- Fr₂PtH₂ in I4/mmm: r²SCAN+rVV10 unit cell volume (10 atoms) 264.2 Å³
- Al₂B₂NAs₃ in Cm: DFT (r2SCAN) unit cell volume (Z = 2) 258.1 Å³, volume per atom 16.13 Å³
- SrMg₂AsSb in P3m1: DFT-PBEsol volume of the unit cell (Z = 1) 135.2 Å³
- Pd₂Si in Pnnm: PET-MAD-S 1.6 (machine-learned potential) conventional cell volume (6 atoms) 89.04 Å³
- VNbS₂Se₂ in P3m1: PBE+D3(BJ) unit-cell volume (Z = 1) 113.7 Å³
- B20 RuSi: DFT-PBE unit cell volume (Z = 4) 106.1 Å³
- MgZrAs2Se6 in P21/c: r²SCAN+rVV10 cell volume 966.8 Å³, number of formula units Z 4
- SnPb₅O₈ in P4₂2₁2: MACE-MPA-0 (machine-learned potential) unit cell volume 535.8 Å³, number of atoms in the cell 28
- In₂SiF₆ in Fm3̄m: PBE0 volume of the unit cell 639.7 Å³, number of formula units Z 4
- Ca₄SnS₅ in I4/mmm: hybrid DFT (HSE06) conventional cell volume 469.8 Å³, number of formula units Z 2, volume per atom 23.49 Å³
- KNa₃Se₂ in P4̄m2: DFT (r2SCAN) unit cell volume 174.0 Å³, number of formula units Z 1
- AgGa2As in C2: r²SCAN+rVV10 unit cell volume (Z = 40) 3198 Å³
- Li₄OBrI in I4mm: MACE-MPA-0 (machine-learned potential) unit cell volume (14 atoms) 252.8 Å³
- YSH in P-6m2: DFT-PBEsol cell volume V (3 atoms) 43.68 Å³
- Cd4PbS5 in R3m: DFT-PBEsol volume of the conventional unit cell (hexagonal axes, 30 atoms) 794.4 Å³, volume per atom 26.48 Å³
- 39R-SiC: SevenNet-l3i5+D3(BJ) (machine-learned potential) cell volume (hexagonal axes, Z = 39) 800.8 Å³, volume per atom 10.27 Å³
- Mg2PbSnS4 in Pmm2: MACE-MPA-0 (machine-learned potential) conventional cell volume 177.3 Å³, number of formula units Z 1, volume per atom 22.17 Å³
- InAl₅PAs₅ in Cm: GFN1-xTB (tight binding) unit cell volume 534.0 Å³, number of atoms in the cell 24
- Cs₄Na₂PAs in P6̄m2: DFT (r2SCAN) unit cell volume 319.1 Å³, number of formula units Z 1
- B2 RuGa in Pm3̄m: RPBE unit cell volume 28.32 Å³, number of atoms in the cell 2
- Re₄Si₇ in Cm: DFT (r2SCAN) unit-cell volume 601.5 Å³, number of formula units Z 4
- Sc₂Ni₄Pd₂B in P4/mmm: DFT (r2SCAN) cell volume V (Z = 1) 115.7 Å³
- Pt₄Ga₇ in P4̄3m: DFT (r2SCAN) unit cell volume (Z = 1) 205.7 Å³
- cubic Rb₂GeF₆ in Fm3̄m: DFT (r2SCAN) cell volume V 616.0 Å³, number of formula units Z 4
- Zr6C3N2 in C2/m: r²SCAN+SOC volume of the unit cell (Z = 2) 305.3 Å³
- SiGe in I2₁2₁2₁: DFT (LDA) cell volume V 332.8 Å³, number of formula units Z 8, volume per atom 20.80 Å³
- MoNi₂ in Fd3̄m: PET-OMat-S (machine-learned potential) unit cell volume 292.0 Å³, number of formula units Z 8
- VIr2Rh in P4/mmm: hybrid DFT (HSE06) volume of the unit cell (4 atoms) 53.86 Å³
- In₂GaGeS₃ in P3̄m1: HSE06+D3 unit cell volume 331.0 Å³, number of formula units Z 2
- CrAu₄Mg₃ in I4/mmm: SevenNet-l3i5 (machine-learned potential) (remark: not the ground state; doubtful: it relaxed to a cell whose proportions differ from the given one's by over 8%) cell volume V (16 atoms) 287.5 Å³
- Zn₃Al in P4/mmm: DFT (r2SCAN) volume of the unit cell (Z = 1) 59.36 Å³, volume per atom 14.84 Å³
- La₂CuZnAl₆ in P4mm: PET-OMat-S (machine-learned potential) volume of the unit cell (Z = 1) 201.4 Å³, volume per atom 20.14 Å³